{"formula": "LaTaN3", "sg": "Cm", "xc": "r²SCAN", "remark": "signs depend on the cell's orientation", "piezoelectric coefficient d11 [pC/N]": 31.9, "piezoelectric coefficient d12 [pC/N]": -13.3, "piezoelectric coefficient d13 [pC/N]": 10.2, "piezoelectric coefficient d15 [pC/N]": -20.5, "piezoelectric coefficient d24 [pC/N]": -1.2, "piezoelectric coefficient d26 [pC/N]": 5.1}
{"formula": "BaLaZnNbO6", "sg": "P1", "xc": "r²SCAN", "remark": "signs depend on the cell's orientation", "piezoelectric coefficient d31 [pC/N]": 4.2, "piezoelectric coefficient d32 [pC/N]": -3.8, "piezoelectric coefficient d33 [pC/N]": -6.7, "piezoelectric coefficient d34 [pC/N]": 15.0, "piezoelectric coefficient d35 [pC/N]": 2.5, "piezoelectric coefficient d36 [pC/N]": 2.4}
{"formula": "Al10Si2O19", "sg": "Pm", "xc": "r²SCAN", "remark": "signs depend on the cell's orientation", "piezoelectric coefficient d31 [pC/N]": -1.4, "piezoelectric coefficient d32 [pC/N]": -1.4, "piezoelectric coefficient d33 [pC/N]": 4.6, "piezoelectric coefficient d35 [pC/N]": -4.6}
{"formula": "Ca4AsPO", "sg": "I4mm", "xc": "r²SCAN", "remark": "signs depend on the cell's orientation", "piezoelectric coefficient d15 [pC/N]": 0.0, "piezoelectric coefficient d31 [pC/N]": -2.2, "piezoelectric coefficient d33 [pC/N]": 9.8}